At the HSEsol level, BaNaCsBr4 (Pnma, No. 62) shows a unit-cell volume (28 atoms) of 1221 Å³.